{"formula": "Be7Mn2O11", "sg": "P21", "xc": "HSE06", "calculated E_gap [eV]": 2.20}